Calculated properties

formula; symmetry; theory; result
Ba3YB24; P4/mmm; r2SCAN meta-GGA; "average Ba Bader charge 1.41 e; average Y Bader charge 1.99 e; average B Bader charge -0.26 e"
CrB-type TaB; -; r2SCAN meta-GGA; "average Ta Bader charge 1.14 e; average B Bader charge -1.14 e"
WFe2Ir; P4/mmm; r2SCAN meta-GGA; "average W Bader charge 0.68 e; average Fe Bader charge 0.25 e; average Ir Bader charge -1.19 e"
Pd9ZnBi2; P4/mmm; r2SCAN meta-GGA; "average Pd Bader charge -0.22 e; average Zn Bader charge 0.54 e; average Bi Bader charge 0.73 e"